Computed values

We ran PET-OMat-S (machine-learned potential) on ordered Ta$_{0.5}$Nb$_{0.5}$W$_{0.5}$Mo$_{1.5}$ (Pm, #6) and found that its ΔE$_{f}$ is -0.12 eV/atom.
When a substitutional As atom neighboring a substitutional As atom in diamond cubic Si is calculated with HSE06, the magnetic moment (q = +2) is 0 Bohr magnetons, the magnetic moment (q = +1) is 1 Bohr magnetons and the magnetic moment (q = 0) is 0 Bohr magnetons.
We ran r2SCAN on Mg$_{2}$GaSi (Amm2, #38) and found that its free-carrier plasma energy without interband screening is 4.84 eV, its lowest bare plasma energy over all polarisations is 3.98 eV, its lowest bulk plasmon energy is 14.13 eV, its percentage of solar radiation absorbed by an opaque slab is 48 %, its daylight transmittance of a 10 nm film is 16 % and its energy width ΔE of the hyperbolic window is 0.19 eV.
When Y$_{2}$Co$_{3}$Al (P6$_{3}$/mmc, #194) is calculated with r2SCAN, the ε$_{2}$^inter(3 eV) is 13 and the ε$_{2}$^inter(5 eV) is 6.1.
We ran r2SCAN+rVV10 on glassy Si$_{0.55}$Al$_{0.45}$O$_{0.92}$N$_{0.57}$ (remark: a learned potential made the glass) and found that its density (d) is 2.928 g/cm^3, its Young's modulus (Y) is 158.475 GPa, its average cation coordination is 4.179, its bond length (mean) is 1.760 angstrom and its per-atom formation energy is -2.266 eV/atom.
We ran r2SCAN on K$_{7}$Ti$_{7}$SbTe$_{13}$ (P1, #1) (remark: the magnetic order is undecided) and found that its highest magnetic moment on any atom is 0.95 Bohr magnetons, its J$_{s}$ is 0.08 T and its energetic preference for ferromagnetism over the lowest-lying alternative ordering is 0.0 meV per magnetic atom.
When Ce3Ta2N6 (I4/mmm) is calculated with r2SCAN, the J$_{s}$ is 0.22 T and the spin polarization of the density of states at the Fermi level is 59 %.
When La2SnO5 (Pbam) is calculated with r2SCAN, the electron m* (∥ c) is 0.34 m₀, the electron effective mass m$_{e}$* along the b direction is 0.49 m₀ and the m$_{e}$* along a is 0.55 m₀.